Calculations on Ru₃Co₂Al₅ (P4/mmm, No. 123) with MACE-MPA-0 (machine-learned potential) yield a formation energy of -0.63 eV/atom. Calculations on Ni7O8 (Fm-3m) with r2SCAN+U yield a formation energy of -1.17 eV/atom. Calculations on Heusler Ru₂VSi with DFT-r2SCAN yield a formation energy of -0.63 eV/atom. Calculations on ZrSeS (P2/m, No. 10) with rev-vdW-DF2 yield a formation energy of -1.54 eV/atom. Calculations on Ta₂Re₄W (C2/m, No. 12) with r2SCAN+SOC yield a formation energy of -0.13 eV/atom. With r2SCAN+U, we obtain for K₃MnO₄ (I4̄2m, No. 121) a formation energy of -1.75 eV/atom. Calculations on Sc2Ni3Si5 (Cmc21) with DFT-r2SCAN yield a formation energy of -0.66 eV/atom. With DFT-r2SCAN, we obtain for La5Th3Ti4N14 (P4mm) a formation energy of -1.78 eV/atom. With r2SCAN+rVV10, we obtain for Nd(OH)₂F (P2₁/m, No. 11) a formation energy of -2.65 eV/atom. With DFT-r2SCAN, we obtain for Ca₈Al₂Bi (Immm, No. 71) a formation energy of -0.27 eV/atom. Calculations on SrMnSb2 (P4/nmm) with DFT-r2SCAN yield a formation energy of -0.76 eV/atom. With SevenNet-l3i5 (machine-learned potential), we obtain for Pb₃Zn₃S₂Se₄ (P3̄m1, No. 164) a formation energy of -0.44 eV/atom.